{"formula": "manganese hexafluorozirconate", "sg": "#148", "xc": "HSE06 hybrid DFT", "remark": "doubtful", "volume of the unit cell (hexagonal axes, Z = 3) [Å³]": 422.7, "volume per atom [Å³]": 17.61}
{"formula": "Cu1 Nb2", "sg": "#129", "xc": "DFT (PBEsol)", "volume of the conventional unit cell [Å³]": 94.17, "number of formula units Z": 2}
{"formula": "Ga1 Ti1 Zn1", "sg": "#187", "xc": "optPBE-vdW", "unit-cell volume (Z = 1) [Å³]": 46.80, "volume per atom [Å³]": 15.60}
{"formula": "As2 Fe1 Pd1 Sr1", "sg": "#22", "xc": "r2SCAN meta-GGA", "unit-cell volume [Å³]": 405.4, "number of formula units Z": 4}
{"formula": "Be1 Te2 Zn1", "sg": "#26", "xc": "r2SCAN meta-GGA", "unit cell volume [Å³]": 204.0, "number of atoms in the cell": 8}
{"formula": "Zr2BiAs", "sg": "R-3m", "xc": "DFT (PBEsol)", "unit cell volume (hexagonal axes) [Å³]": 271.2, "number of atoms in the cell": 12}
{"formula": "Ir4 W1", "sg": "#87", "xc": "SevenNet-l3i5 (machine-learned potential)", "volume of the conventional unit cell (Z = 2) [Å³]": 147.9}
{"formula": "Ca1 Ga2 Ge1 Pd1", "sg": "#107", "xc": "r2SCAN+rVV10+SOC", "cell volume (Z = 2) [Å³]": 188.3}
{"formula": "Zr2AlC MAX phase", "xc": "DFT (PBEsol)", "cell volume V [Å³]": 136.6, "number of formula units Z": 2, "volume per atom [Å³]": 17.07}
{"formula": "ordered ZnS0.5Se0.5", "sg": "#156", "xc": "r2SCAN meta-GGA", "cell volume V [Å³]": 84.47, "number of atoms in the cell": 4}
{"formula": "alpha-titanium", "xc": "DFT (PBE)", "unit cell volume (2 atoms) [Å³]": 34.71}
{"formula": "Ge1 In2 O7 Si1", "sg": "#8", "xc": "DFT (PBE)", "cell volume V [Å³]": 285.6, "number of formula units Z": 2}